{"compound": "beryllium indium gallium selenide BeInGaSe₄", "space_group": "I-4", "method": "r2SCAN+rVV10", "D_calc [g cm⁻³]": 5.11, "E_compound − E_competing phases [meV atom⁻¹]": 0, "E_coh [eV atom⁻¹]": 3.68}
{"compound": "copper magnesium gallium sulfide CuMg₂GaS₄", "space_group": "I-42m", "system": "vacant S site, in the growth that favours it most", "method": "r2SCAN with HSE06 band edges", "E_form (EF at midgap) [eV]": 2.29}
{"compound": "vanadium oxide VO₂", "space_group": "C2/m", "method": "r2SCAN+U", "distance to the convex hull [meV atom⁻¹]": 18, "D_calc [g cm⁻³]": 4.15, "lab value": "VO2 (monoclinic, P21/c): density 4.65 g/cm³ (X-ray density)"}
{"compound": "Sr2CaTeO6", "space_group": "P21/c", "system": "(10-2) surface", "method": "r2SCAN", "remark": "perhaps lowered by a distortion", "surface energy γ [J m-2]": 1.29}